Calculated properties

With PBEsol, we obtain for SrCuNiP2 (space group I-4m2, tetragonal) a cell volume V (Z = 2) of 153.5 Å³.

With r²SCAN+rVV10, we obtain for Al5Sb3Te3 (space group Pmm2, orthorhombic) a cell volume V (Z = 1) of 336.5 Å³ and a volume per atom of 30.59 Å³.

Calculations on CoIr (space group P4/mmm, tetragonal) with r²SCAN yield a cell volume V of 25.26 Å³, a number of formula units Z of 1 and a volume per atom of 12.63 Å³.

Calculations on KBO2 (space group R-3c, rhombohedral) with optB86b-vdW yield a cell volume V (hexagonal axes, 72 atoms) of 1011 Å³.

With PBEsol, we obtain for PbGe (space group P6_3mc, hexagonal) a cell volume V of 125.8 Å³, a number of formula units Z of 2 and a volume per atom of 31.44 Å³.

Calculations on Mn16AuCr7O32 (space group P-1) with HSE06 yield a cell volume V of 616.6 Å³ and a number of formula units Z of 1.

With r²SCAN+U, we obtain for K3Mn2F9 (space group R3m, rhombohedral) a cell volume V (hexagonal axes, 42 atoms) of 656.5 Å³.

Calculations on Co2Pd2Ni3 (space group Imm2, orthorhombic) with PET-OMat-S (machine-learned potential) yield a cell volume V of 170.8 Å³, a number of atoms in the cell of 14 and a volume per atom of 12.20 Å³.

Calculations on Br (space group C2/m, monoclinic) with HSE06+D3(BJ) yield a cell volume V of 135.3 Å³ and a number of atoms in the cell of 4.

With PBEsol, we obtain for LuBiAl2O6 (space group P4/mmm) a cell volume V of 101.7 Å³ and a number of formula units Z of 1.

Calculations on Pd2CuAl3 (space group P-3m1, trigonal) with r²SCAN yield a cell volume V (6 atoms) of 82.80 Å³.

With PBEsol, we obtain for AlTaO4 (space group P2/c, monoclinic) a cell volume V (Z = 2) of 120.8 Å³.

With PBEsol, we obtain for Ba2Sr4Se3Te3 (space group C2/m, monoclinic) a cell volume V (24 atoms) of 831.9 Å³.

With r²SCAN, we obtain for Cs2Au2Te5Se (space group C2, monoclinic) a cell volume V of 778.0 Å³ and a number of formula units Z of 2.

With r²SCAN, we obtain for Sn7S5Se2 (space group R-3m) a cell volume V (hexagonal axes, 42 atoms) of 1061 Å³.

Calculations on Hf5RhRu4 (space group P4/mmm, tetragonal) with r²SCAN yield a cell volume V of 168.2 Å³ and a number of atoms in the cell of 10.

Calculations on K4LiAg3Ti2S8 (space group P1) with r²SCAN yield a cell volume V (Z = 1) of 446.3 Å³.

With r²SCAN, we obtain for AgZn2AlO4 (space group I-42m, tetragonal) a cell volume V (Z = 2) of 193.8 Å³.

With PET-OMAD-S+D3(BJ) (machine-learned potential), we obtain for SnSiO4 (space group Cmmm, orthorhombic) a cell volume V of 117.7 Å³ and a number of formula units Z of 2.

With SevenNet-l3i5 (machine-learned potential), we obtain for Cd2HgO3 (space group R-3m) a cell volume V (hexagonal axes, Z = 3) of 287.6 Å³.

With r²SCAN+rVV10, we obtain for Fr2GeP2 (space group Ibam) a cell volume V of 701.2 Å³ and a number of formula units Z of 4.

With SevenNet-l3i5 (machine-learned potential), we obtain for CoNi3 (space group I4/mmm, tetragonal) a cell volume V of 173.4 Å³ and a number of formula units Z of 4.

Calculations on AlBNP (space group P3m1, trigonal) with r²SCAN+rVV10 yield a cell volume V (8 atoms) of 107.8 Å³ and a volume per atom of 13.48 Å³.

Calculations on Bi4As2Se3S (space group Cm, monoclinic) with PET-OMAD-S (machine-learned potential) yield a cell volume V of 524.6 Å³, a number of atoms in the cell of 20 and a volume per atom of 26.23 Å³.